Calculated properties

Compound & Symmetry & Case & Theory & Remark & Result \\
\hline
La$_{4}$Zr$_{3}$O$_{12}$ & P-1 & - & r2SCAN meta-GGA & - & α$_{e}$ 3.80; conduction-band polaron binding energy 283 meV; ⟨ħω_LO⟩ 70 meV \\
Cu$_{6}$Hg$_{3}$As$_{4}$S$_{12}$ & R3 & - & r2SCAN meta-GGA & - & energy separation between the two highest valence bands 0.00 eV \\
Bi$_{3}$AsS$_{6}$ & Cmc2$_{1}$ & antimony dopant on a bismuth site (site 1 of 2), 8.33% Sb & DFT (PBEsol) & doubtful: the cells may differ in a second way, such as a distortion that only some of them made, so their differences needn't come from the stated change & calculated largest energy gap near the Fermi level 1.103 eV; calculated HOMO-LUMO energy gap ΔE$_{HL}$ 1.103 eV \\
MgCd3Te4 & I-42m & - & r2SCAN meta-GGA & - & temperature derivative of the energy gap at 300 K -0.47 meV/K; zero-point renormalisation (ZPR) of E$_{g}$ -60 meV; band-gap renormalisation ΔE$_{g}$ at T = 300 K -170 meV; ΔE$_{g}$ (0 K → 300 K) -110 meV; average ion-clamped dielectric constant 6.70 \\
Ba$_{3}$Ho$_{2}$P$_{4}$S$_{16}$ & Pbcn & - & r2SCAN+D3 & - & ΔH$_{f}$ -1.4 eV per atom \\
CrSe3 & P21/m & - & r2SCAN+rVV10 & - & Cr 3d electron count per atom (filled states) 4.9; occupied Cr 3d band centre relative to the VBM -2.69 eV; Se 4p electron count per atom (filled states) 4.3; occupied Se 4p band centre relative to the VBM -3.66 eV \\
ZnAl & P6$_{3}$/mmc & - & r2SCAN meta-GGA & - & ΔH$_{f}$ 0.0 eV per atom \\
SrPtAuAl$_{5}$ & Imm2 & - & r2SCAN meta-GGA & - & DOS at E$_{F}$ 0.24 per eV per atom \\
amorphous In$_{0.1429}$Ga$_{0.1429}$Zn$_{0.1429}$O$_{0.5714}$ & - & substitutional Cr on the In site, average over sites & HSE06 hybrid DFT & this method missed its lab check; a learned potential made the glass & vertical transition level (-1 → 0) relative to the valence band maximum 1.95 eV; E$_{CBM}$ − ε$_{vert}$(-1→0) 0.77 eV \\
La$_{3}$Pd$_{4}$Zn$_{4}$ & C2/m & lithium dopant on a palladium site (next to 3 La and 6 Zn), 1 in 12 & HSE06 hybrid DFT & doubtful: it includes the strain energy of another functional's geometry & ΔE$_{sub}$ 1.8 eV \\
Fe$_{14}$AlPb & Cmmm & on the lattice of Fe14AlGe & DFT (PBEsol) & - & longitudinal sound velocity v$_{l}$ (polycrystalline) 6.133 km/s; shear sound speed (polycrystalline) 3.265 km/s; Debye temperature (elastic) 487.2 K \\
RuPtP & F-43m & (110) surface, 15.7 Å film & DFT-LDA & - & work function φ 5.2 eV \\
Rb$_{2}$AgMgCl$_{5}$ & Cmc2$_{1}$ & - & r2SCAN + SOC & - & valence-band spin splitting Δ$_{v}$ 110 meV; α (VB spin splitting) 0.41 eV Å; spin-splitting energy ΔE (CB) 0.00 meV \\
C$_{8}$H$_{6}$N$_{2}$O$_{5}$W & P-1 & - & r2SCAN + SOC & - & valence-band spin splitting Δ$_{v}$ 0.00 meV; α (VB spin splitting) 0.00 eV Å; spin-splitting energy ΔE (CB) 0.00 meV; coefficient α of the linear-in-k spin splitting in the conduction band 0.00 eV Å \\
Ba$_{2}$PdPt$_{3}$ & R-3m & - & r2SCAN meta-GGA & - & Im ε$_{inter}$ at ħω = 3 eV 9.5; Im ε$_{inter}$ at ħω = 5 eV 7.8 \\
Nb$_{2}$PdSe$_{4}$S$_{2}$ & C2/m & - & r2SCAN+rVV10 & - & DOS-weighted average of E − E$_{F}$ over occupied S 3p states -3.57 eV \\